{"formula": "As₃S₄Y₈", "sg": "C2/m", "xc": "r2SCAN", "unscreened plasma energy of free electrons [eV]": 2.84, "lowest plasmon [eV]": 16.83, "plasmonic quality −ε1/ε2 at 633 nm": 0.25, "sunlight absorbed by an opaque piece [%]": 52, "daylight through a 10 nm film [%]": 63, "width of hyperbolic range [eV]": 0.00}
{"formula": "In₃Ni₂PdY₃", "sg": "P6̄2m", "xc": "r2SCAN", "unscreened plasma energy of free electrons [eV]": 3.87, "least unscreened plasma energy over polarisations [eV]": 3.09, "lowest plasmon [eV]": 12.59, "sunlight absorbed by an opaque piece [%]": 45, "daylight through a 10 nm film [%]": 23, "width of hyperbolic range [eV]": 0.00}
{"formula": "Ru₆Si₅Ti", "sg": "Cmmm", "xc": "r2SCAN", "unscreened plasma energy of free electrons [eV]": 2.63, "least unscreened plasma energy over polarisations [eV]": 2.05, "lowest plasmon [eV]": 23.97, "sunlight absorbed by an opaque piece [%]": 53, "daylight through a 10 nm film [%]": 26, "width of hyperbolic range [eV]": 0.00}
{"formula": "Ga₄Ir₅W", "sg": "P4/mmm", "xc": "r2SCAN", "unscreened plasma energy of free electrons [eV]": 5.44, "least unscreened plasma energy over polarisations [eV]": 5.13, "lowest plasmon [eV]": 22.75, "plasmonic quality −ε1/ε2 at 633 nm": 0.08, "sunlight absorbed by an opaque piece [%]": 40, "daylight through a 10 nm film [%]": 29}
{"formula": "Ca₃Ga₉Ru₂", "sg": "Immm", "xc": "r2SCAN", "unscreened plasma energy of free electrons [eV]": 3.27, "least unscreened plasma energy over polarisations [eV]": 2.53, "lowest plasmon [eV]": 14.47, "sunlight absorbed by an opaque piece [%]": 43, "daylight through a 10 nm film [%]": 24, "width of hyperbolic range [eV]": 0.00}
{"formula": "Ti6MoIr5", "sg": "Cmmm", "xc": "r2SCAN", "unscreened plasma energy of free electrons [eV]": 4.37, "least unscreened plasma energy over polarisations [eV]": 3.52, "lowest plasmon [eV]": 11.70, "sunlight absorbed by an opaque piece [%]": 42, "daylight through a 10 nm film [%]": 12, "width of hyperbolic range [eV]": 0.00}
{"formula": "Cu", "sg": "Fm-3m", "xc": "r2SCAN", "unscreened plasma energy of free electrons [eV]": 9.27, "lowest plasmon [eV]": 10.51, "interband onset [eV]": 1.63, "plasmonic quality −ε1/ε2 at 633 nm": 1.1, "sunlight absorbed by an opaque piece [%]": 19, "daylight through a 10 nm film [%]": 38, "lab value": "plasma energy = 9.3 eV (optical constants)"}
{"formula": "Cu₂Sc₃Zn₉", "sg": "Immm", "xc": "r2SCAN", "unscreened plasma energy of free electrons [eV]": 4.68, "least unscreened plasma energy over polarisations [eV]": 4.14, "lowest plasmon [eV]": 13.14, "plasmonic quality −ε1/ε2 at 633 nm": 0.92, "sunlight absorbed by an opaque piece [%]": 33, "daylight through a 10 nm film [%]": 38}
{"formula": "Pd7SnSe2", "sg": "I4/mmm", "xc": "r2SCAN", "unscreened plasma energy of free electrons [eV]": 3.77, "least unscreened plasma energy over polarisations [eV]": 3.49, "plasmonic quality −ε1/ε2 at 633 nm": 0.38, "sunlight absorbed by an opaque piece [%]": 40, "daylight through a 10 nm film [%]": 33, "width of hyperbolic range [eV]": 0.00}
{"formula": "Mg3PtAg", "sg": "Cmcm", "xc": "r2SCAN", "unscreened plasma energy of free electrons [eV]": 6.66, "least unscreened plasma energy over polarisations [eV]": 5.93, "lowest plasmon [eV]": 8.34, "plasmonic quality −ε1/ε2 at 633 nm": 1.0, "sunlight absorbed by an opaque piece [%]": 23, "daylight through a 10 nm film [%]": 31}
{"formula": "Ga₂NiSc₄Zn", "sg": "R3̄m", "xc": "r2SCAN", "unscreened plasma energy of free electrons [eV]": 3.33, "lowest plasmon [eV]": 13.81, "sunlight absorbed by an opaque piece [%]": 49, "daylight through a 10 nm film [%]": 25, "width of hyperbolic range [eV]": 0.00, "mean interband ε2 from 800 to 2500 nm": 22}
{"formula": "CaLaRu2Si4", "sg": "Pm", "xc": "r2SCAN", "unscreened plasma energy of free electrons [eV]": 3.11, "least unscreened plasma energy over polarisations [eV]": 2.05, "lowest plasmon [eV]": 16.12, "sunlight absorbed by an opaque piece [%]": 51, "daylight through a 10 nm film [%]": 32, "width of hyperbolic range [eV]": 0.00}
{"formula": "AsSbTe₂Y₄", "sg": "P2/m", "xc": "r²SCAN+rVV10", "unscreened plasma energy of free electrons [eV]": 3.85, "least unscreened plasma energy over polarisations [eV]": 3.44, "lowest plasmon [eV]": 1.45, "width of clear window above plasmon [eV]": 0.00, "sunlight absorbed by an opaque piece [%]": 61, "daylight through a 10 nm film [%]": 56}
{"formula": "Zr2RhPd5", "sg": "Pbam", "xc": "r2SCAN", "unscreened plasma energy of free electrons [eV]": 3.75, "least unscreened plasma energy over polarisations [eV]": 3.63, "lowest plasmon [eV]": 9.38, "sunlight absorbed by an opaque piece [%]": 45, "daylight through a 10 nm film [%]": 9, "width of hyperbolic range [eV]": 0.00}
{"formula": "Cu₂Mg₄Y₃", "sg": "C2/m", "xc": "r2SCAN", "unscreened plasma energy of free electrons [eV]": 3.42, "least unscreened plasma energy over polarisations [eV]": 2.99, "lowest plasmon [eV]": 11.67, "plasmonic quality −ε1/ε2 at 633 nm": 0.52, "sunlight absorbed by an opaque piece [%]": 35, "daylight through a 10 nm film [%]": 31}
{"formula": "PdPt₃Ti₂", "sg": "Cmmm", "xc": "r2SCAN", "unscreened plasma energy of free electrons [eV]": 3.55, "least unscreened plasma energy over polarisations [eV]": 3.02, "lowest plasmon [eV]": 11.34, "sunlight absorbed by an opaque piece [%]": 41, "daylight through a 10 nm film [%]": 15, "width of hyperbolic range [eV]": 0.00}
{"formula": "Ag₅Ni₂Y₄", "sg": "P2/m", "xc": "r2SCAN", "unscreened plasma energy of free electrons [eV]": 3.54, "least unscreened plasma energy over polarisations [eV]": 2.81, "lowest plasmon [eV]": 10.79, "plasmonic quality −ε1/ε2 at 633 nm": 0.42, "sunlight absorbed by an opaque piece [%]": 38, "daylight through a 10 nm film [%]": 31}
{"formula": "Ba4SnP", "sg": "P4/mmm", "xc": "r2SCAN", "unscreened plasma energy of free electrons [eV]": 1.54, "least unscreened plasma energy over polarisations [eV]": 1.42, "lowest plasmon [eV]": 8.70, "interband onset [eV]": 0.45, "sunlight absorbed by an opaque piece [%]": 68, "daylight through a 10 nm film [%]": 45}
{"formula": "NOSc₂", "sg": "C2/c", "xc": "r2SCAN", "unscreened plasma energy of free electrons [eV]": 5.46, "least unscreened plasma energy over polarisations [eV]": 4.91, "lowest plasmon [eV]": 2.60, "width of clear window above plasmon [eV]": 1.15, "plasmonic quality −ε1/ε2 at 633 nm": 4.1, "sunlight absorbed by an opaque piece [%]": 28}
{"formula": "Al₆Mg₂Rh", "sg": "P3̄m1", "xc": "r2SCAN", "unscreened plasma energy of free electrons [eV]": 4.84, "least unscreened plasma energy over polarisations [eV]": 4.28, "lowest plasmon [eV]": 15.35, "plasmonic quality −ε1/ε2 at 633 nm": 0.26, "sunlight absorbed by an opaque piece [%]": 33, "daylight through a 10 nm film [%]": 16}
{"formula": "Al₄Fe₂Ni", "sg": "I4/mmm", "xc": "r2SCAN", "unscreened plasma energy of free electrons [eV]": 1.90, "least unscreened plasma energy over polarisations [eV]": 1.79, "lowest plasmon [eV]": 17.87, "plasmonic quality −ε1/ε2 at 633 nm": 0.33, "sunlight absorbed by an opaque piece [%]": 40, "daylight through a 10 nm film [%]": 26}
{"formula": "Al₃Au₅Sr", "sg": "Cmcm", "xc": "r2SCAN", "unscreened plasma energy of free electrons [eV]": 4.31, "least unscreened plasma energy over polarisations [eV]": 3.77, "plasmonic quality −ε1/ε2 at 633 nm": 0.67, "sunlight absorbed by an opaque piece [%]": 33, "daylight through a 10 nm film [%]": 27, "width of hyperbolic range [eV]": 0.00}
{"formula": "RhScY", "sg": "Pnma", "xc": "r2SCAN", "unscreened plasma energy of free electrons [eV]": 2.11, "least unscreened plasma energy over polarisations [eV]": 1.76, "lowest plasmon [eV]": 12.55, "sunlight absorbed by an opaque piece [%]": 47, "daylight through a 10 nm film [%]": 29, "width of hyperbolic range [eV]": 0.00}
{"formula": "PtSc₂Si₂", "sg": "P4/mbm", "xc": "r2SCAN", "unscreened plasma energy of free electrons [eV]": 2.22, "least unscreened plasma energy over polarisations [eV]": 2.00, "lowest plasmon [eV]": 17.63, "sunlight absorbed by an opaque piece [%]": 53, "daylight through a 10 nm film [%]": 25, "width of hyperbolic range [eV]": 0.00}